[DFT-r2SCAN] Y2Ge2O7 (yttrium pyrogermanate) (C2/m): unit-cell volume = 310.9 Å³, number of formula units Z = 2
[MS1] Ag1 Ga1 O4 Zn2 (I-42m): unit cell volume = 205.8 Å³, number of formula units Z = 2
[DFT-r2SCAN] B1 O3 Sr1 (P1): cell volume = 136.7 Å³, number of formula units Z = 2
[DFT-PBEsol] cubic triniobium tin: unit cell volume (8 atoms) = 145.1 Å³, volume per atom = 18.14 Å³
[DFT (LDA)] Al1 Nb2 (I4/mmm): unit cell volume (6 atoms) = 100.4 Å³
[DFT-HSE06] B2 Be2 O5 (P2_1): unit cell volume (Z = 2) = 127.1 Å³
[SevenNet-0 (machine-learned potential)] Sn2SeTe (R-3m): unit cell volume (hexagonal axes) = 362.4 Å³, number of atoms in the cell = 12
[r²SCAN+U] Cr3 Cu3 Li4 O16 Te2 (P1): unit cell volume = 287.0 Å³, number of atoms in the cell = 28, volume per atom = 10.25 Å³
[DFT-PBEsol] C4 Si3 V1 (P3m1): cell volume V (Z = 1) = 85.20 Å³
[SevenNet-0 (machine-learned potential)] Au3 Pd3 V2 (Fmmm): unit-cell volume = 513.6 Å³, number of formula units Z = 4
[DFT-PBEsol] Ba1 Ca5 O6 (C2/m): unit-cell volume (24 atoms) = 355.5 Å³
[DFT-r2SCAN] TaVGa (Imma): volume of the unit cell = 181.1 Å³, number of formula units Z = 4